Calculated properties

Task: estimate the r2SCAN result for LaOSbZn [#129].
Answer: occupation n_5d per La atom 1.4, lanthanum 5d band centre (filled states only, valence band top at zero) -4.42 eV, occupation n_4f per La atom 0.2, lanthanum 4f band centre (filled states only, valence band top at zero) -3.47 eV, occupation n_3d per Zn atom 10 and zinc 3d band centre (filled states only, valence band top at zero) -7.79 eV